First-principles data

formula & symmetry & case & theory & remark & result \\
\hline
orthorhombic Y$_5$Si$_2$Te$_2$ & Cmce & - & r2SCAN+rVV10 & - & energy above the hull (EAH) 38 meV atom⁻¹; E$_{coh}$ 5.21 eV atom⁻¹; D(E$_F$) 0.62 per eV per atom; γ$_{band}$ 13.14 mJ/(mol K²); density 5.46 g/cm^3; formation energy with SOC -1.170 eV atom⁻¹ \\
hexagonal BaInGe & P6$_3$/mmc & - & r2SCAN & - & energy above the hull (EAH) 19 meV atom⁻¹; E$_{coh}$ 3.40 eV atom⁻¹; D(E$_F$) 0.45 per eV per atom; γ$_{band}$ 3.18 mJ/(mol K²); density 5.70 g/cm^3 \\
TbHg3 & P63/mmc & - & r2SCAN & 4f levels left out & energy above the hull (EAH) 0.0 meV atom⁻¹; D(E$_F$) 0.46 per eV per atom; γ$_{band}$ 4.32 mJ/(mol K²); density 13.52 g/cm^3; formation energy with SOC -0.464 eV atom⁻¹ \\
Zn7Al2 & P-31m & - & r2SCAN & - & energy above the hull (EAH) 33 meV atom⁻¹; E$_{coh}$ 1.91 eV atom⁻¹; D(E$_F$) 0.27 per eV per atom; γ$_{band}$ 5.67 mJ/(mol K²); density 6.39 g/cm^3 \\
orthorhombic Ag$_2$BiF$_6$ & Pmn2$_1$ & - & r2SCAN & - & energy above the hull (EAH) 31 meV atom⁻¹; E$_{coh}$ 3.32 eV atom⁻¹; D(E$_F$) 0.24 per eV per atom; γ$_{band}$ 5.04 mJ/(mol K²); density 6.55 g/cm^3; formation energy with SOC -1.773 eV atom⁻¹ \\
tetragonal In$_2$SbSe & P4/mmm & - & r2SCAN+rVV10 & - & energy above the hull (EAH) 65 meV atom⁻¹; E$_{coh}$ 3.06 eV atom⁻¹; D(E$_F$) 0.29 per eV per atom; γ$_{band}$ 2.76 mJ/(mol K²); density 6.85 g/cm^3; formation energy with SOC -0.362 eV atom⁻¹ \\
monoclinic RuCoNi & C2/m & (100) surface, 10.5 Å film & PBEsol+DMFT & - & linear specific heat coefficient γ 32.58 mJ/(mol K²) \\
hexagonal CoRu$_3$ & P6$_3$/mmc & - & r2SCAN, harmonic, at constant volume & - & harmonic vibrational heat capacity at 298 K calculated with r2SCAN 92.4 J/(mol K) \\